crystal & space group & case & method & relative change in volume ΔV/V$_{0}$ [%] \\
\hline
ZrTiGe & P-62m & at 10 GPa & r2SCAN & -6.700 \\
AlBNP & P3m1, no. 156 & pressure: 5 GPa & r2SCAN & -2.644 \\
MoNi$_{5}$ & P$\bar{6}$2m, no. 189 & pressure: 10 GPa & r2SCAN & -3.691 \\